Crystal, Symmetry, Method, Result
Hf3TiC2N2, P4/mmm, r2SCAN meta-GGA, cell volume V 92.32 Å³; number of formula units Z 1
BiSr₂PO₆, Cmc2₁, MACE-MPA-0 (machine-learned potential), cell volume V (40 atoms) 663.2 Å³
Ba₄O₃ (barium oxide), P4̄3m, MACE-MPA-0 (machine-learned potential), cell volume V 229.9 Å³; number of atoms in the cell 7
Rh2Ge3Te3, Cc, r2SCAN+rVV10, cell volume V 705.6 Å³; number of formula units Z 4; volume per atom 22.05 Å³
Ni-Co compound NiCo₄, I4/m, HSE03, cell volume V (10 atoms) 114.6 Å³
arsenopyrite iron arsenic sulfide, -, MACE-MPA-0 (machine-learned potential), cell volume V 172.8 Å³; number of formula units Z 4; volume per atom 14.40 Å³
alpha-quartz silica, P3₂21, PBE+D2, cell volume V 112.2 Å³; number of atoms in the cell 9
NbCu, P4/mmm, GGA-PBEsol, cell volume V 28.94 Å³; number of atoms in the cell 2